Calculated properties

TlBa2NbO6 [I4/m] / DFT (r2SCAN) / conventional cell volume (20 atoms): 299.2 Å³ / volume per atom: 14.96 Å³
Hf2N2Po [Immm, #71] / r2SCANh / unit-cell volume: 197.1 Å³ / number of atoms in the cell: 10
AgNb2O4Br3 [Cmm2, #35] / r2SCAN+rVV10 / unit cell volume (Z = 2): 375.6 Å³
LuCo4Au [F-43m, #216] / hybrid DFT (HSE06) / volume of the unit cell (24 atoms): 354.7 Å³
Zr2GaN [R-3m] / SevenNet-0 (machine-learned potential) / unit-cell volume (hexagonal axes): 198.3 Å³ / number of atoms in the cell: 12
WMoS4 [P-6m2] / vdW-DF-cx / unit-cell volume: 105.7 Å³ / number of formula units Z: 1
Th2Ni2In [P4/mbm, #127] / DFT (r2SCAN) / unit cell volume (Z = 2): 215.9 Å³
Ce3Ni2O6 [I4/mmm] / DFT-PBEsol / cell volume (22 atoms): 271.7 Å³
α-AuTi3 [Pm-3m] / MACE-MPA-0 (machine-learned potential) / unit-cell volume (4 atoms): 67.30 Å³ / volume per atom: 16.82 Å³
HfTaSe4 [P2/m, #10] / r2SCAN+rVV10 / cell volume V: 424.6 Å³ / number of atoms in the cell: 18
Sb [P6_3/mmc, #194] / SevenNet-l3i5 (machine-learned potential) / cell volume (2 atoms): 54.84 Å³ / volume per atom: 27.42 Å³
Ga7Al2 [P-31m, #162] / DFT (r2SCAN) / cell volume V (9 atoms): 155.4 Å³